Calculated properties

1. Pd8Sn (space group I4/mmm): r²SCAN (remark: metallic, and in good metals electrons carry most of the heat) ratio of bulk to shear moduli (K/G) 4.16, longitudinal acoustic velocity 4.50 km/s, sound velocity v_T (shear mode) 1.92 km/s, average sound velocity 2.17 km/s, Debye temperature T_D 260 K, κ_ph,min 0.75 W/mK
2. Nb₃VAs₄Te₄ (space group #5), at 8 GPa: HSE maximum spin magnetic moment on a single atom 2.135 μ_B